Simulation summary

A (201) slab of Ce2Pt2Cd (P4/mbm) (terminated by half a plane of Cd, with Ce beneath) was studied in DFT-r2SCAN, where its work function equals 2.9 eV.
Within r2SCAN+rVV10, Zr2SnSe6 (C2/m) is found to have a volume of 27 Å³/atom.
Within DFT-r2SCAN, Fe4ZnAl5 (P4/m) is found to have a volume of 13 Å³/atom.
Tl2Cr2O7 (P-1) was studied in DFT-r2SCAN, where its electron density of states mass equals 5.2 m_e, its effective density of conduction states at 300 K equals 3e+20 per cm³, its distance to the next conduction band equals 0.01 eV, its hole mass equals 2.4 m_e, its hole density of states mass equals 4.9 m_e and its effective density of valence states at 300 K equals 2.7e+20 per cm³.
Within DFT-r2SCAN, Mn2CrAl (Fm-3m) is found to have a states at the Fermi level of 0.70 per eV per atom.
Ce2GdSi2 (P4/mbm) was studied in DFT-r2SCAN, where its volume equals 26 Å³/atom.
A (0001) slab of GdMg5Sb4 (P-3m1) was studied in DFT-r2SCAN, where its surface energy equals 0.4 J/m2.
Within PET-OMAD-S (machine-learned potential), Na2MgGeTe4 (I-42m) is found to have a formation energy of -0.6 eV/atom.